Calculations on SrLaAu₂P₂ (P3̄m1, No. 164) with PET-OMAD-S (machine-learned potential) yield a lowest q = 0 optical phonon frequency ν_opt (minus sign if imaginary) of 63.35 cm-1.
Calculations on potassium octafluororhenate(VI) (K₂ReF₈) (Pnma, No. 62) with r2SCAN shifted to the HSE06 gap yield a n (E ∥ a, λ = 589 nm) of 1.58, an index of refraction along b at a wavelength of 589 nm of 1.60 and a refractive index for 589 nm light polarised parallel to the c-axis of 1.58.
Experiment gives unstrained Cu2ZnSnSe4 (I-4) a band gap of 1.0 eV (direct). Calculations on copper zinc tin selenide (Cu₂ZnSnSe₄) (I4̄2m, No. 121) (-1% biaxial strain in the (110) plane) with DFT-HSE06 yield a calculated lowest direct band-gap energy E_dir of 0.611 eV.
With r2SCAN+rVV10, we obtain for the C15 NdMg₂ (110)/TiSi₂ (021) (Cmcm) interface an ideal work of separation of 2.51 J/m^2, a minimum interfacial distance of 2.59 Å and a contact potential difference of -1.67 eV.
With DFT (LDA), we obtain for rutile vanadium(IV) oxide a total magnetic moment per atom of 0.3 μB per atom.
With AM05, we obtain for Ca₂AuO₂Br (R3̄m, No. 166) (-4.5% biaxial strain in the (0001) plane) an E_strain of 32.91 meV/atom and a mean in-plane stress σ∥ (positive = tensile) of -6.099 GPa.
With DFT-PBEsol, we obtain for Pb₄ZnS₃Se₂ (R3m, No. 160) (on the lattice of Pb4CdS3Se2) a lowest q = 0 optical phonon frequency ν_opt (minus sign if imaginary) of -43.45 cm-1.
Calculations on NbSeSBr2 (P-1) with r2SCAN+rVV10 yield an energy above the ground-state hull of 2 meV/atom, a cohesive energy Ec of 4.06 eV per atom and a calculated density of 4.76 g/cm³.
Calculations on SrAl12O19 (P63mc) with r2SCAN shifted to the HSE06 gap yield a direct absorption edge (α = 1 μm⁻¹) of 7.00 eV, a calculated optical absorption onset relative to Eg of 0.46 eV, a direct absorption edge (α = 10 μm⁻¹) of 8.37 eV, a direct contribution to the absorption coefficient at 589 nm of 0.00 per μm and a theoretical maximum power conversion efficiency of a 0.5 μm thick solar cell from direct absorption of 0.0 %.
Calculations on Sc₄GeSbSe₂ (P2/m, No. 10) with DFT-r2SCAN yield an ε1 at 633 nm of 6.0 and an ε″(633 nm) of 14.
With DFT-r2SCAN, we obtain for a 4H-SiC channel with an a-Zr₀.₆Hf₀.₄O₁.₂₂N₀.₅₂ dielectric (remark: a learned potential made the glass) an insulator density of 7.056 g/cm³ and an ion-clamped dielectric constant of the insulator of 5.523.
Calculations on Cd(HF)(AsF₆)₂ (P2₁/c, No. 14) with DFT-r2SCAN yield a number of electrons in occupied 1s states per H atom of 0.2, a barycentre of the filled part of the H 1s band referenced to the valence band edge Ev of -5.17 eV, a number of electrons in occupied 2p states per F atom of 5.6 and a barycentre of the filled part of the F 2p band referenced to the valence band edge Ev of -1.82 eV.
With r2SCAN+U, we obtain for ZnMnO₃ (Pnma, No. 62) an electric field gradient Vzz at Zn of -7.00 ×10²¹ V/m², an electric field gradient asymmetry η at the zinc nucleus of 0.30, a magnitude of CQ(Zn) of 20.7 MHz, a Zn NQR frequency ν_NQR (highest line) of 6.09 MHz, an electric field gradient Vzz at Mn of 2.54 ×10²¹ V/m² and an electric field gradient asymmetry η at the manganese nucleus of 0.94.
Calculations on Ir₂GeSi (P2₁/m, No. 11) with DFT-r2SCAN yield an average QTAIM atomic volume of Ir of 19.1 Å3, an average QTAIM atomic volume of Ge of 12.8 Å3 and an average QTAIM atomic volume of Si of 8.7 Å3.
With r2SCAN+rVV10, we obtain for the (001) surface of C20H12Cd3N14S6 (P-1) (ending in S (out of NS) over 2 H (out of H2N), C, 2 C, N (out of H2N), CN, H, N (out of NS) and Cd, from the bulk band edges) a surface electron affinity χ of 4.1 eV.
Calculations on Fe₄OF₆ (P1̄, No. 2) with r2SCAN+U yield an E_form of -2.3 eV per atom.